DFT results

- RhCu2In (space group P4/mmm), +1.2% uniaxial strain along [001]: LDA average volume per atom 13.7 Å³ per atom